First-principles data

GGA-PBEsol gives scandium dioxide (C2/m, #12) (remark: without LO-TO splitting) a highest-frequency Γ mode without LO–TO splitting of 943 cm^-1.